compound & space group & system & theory & remark & result \\
\hline
CaMg2As2 & P-3m1 & self-trapped electron & r2SCAN & no self-trapped carrier was found & trapping energy 0.00 eV \\
TeSe & P1 & electron trapped by its own lattice distortion & r2SCAN+rVV10 & no self-trapped carrier was found & trapping energy 0.00 eV \\
InAlN2 & Pna21 & self-trapped electron & r2SCAN & no self-trapped carrier was found & trapping energy 0.00 eV \\
strontium aluminum niobate (Sr$_2$AlNbO$_6$) & Fm$\bar{3}$m & electron trapped by its own lattice distortion & r2SCAN & - & trapping energy 0.37 eV; energy level below the conduction band minimum 1.26 eV; lattice deformation energy 0.89 eV \\
ScAlTeO$_6$ & P$\bar{3}$1c & electron trapped by its own lattice distortion & r2SCAN & - & trapping energy 0.85 eV; energy level below the conduction band minimum 2.24 eV; lattice deformation energy 1.39 eV; hopping barrier 0.54 eV \\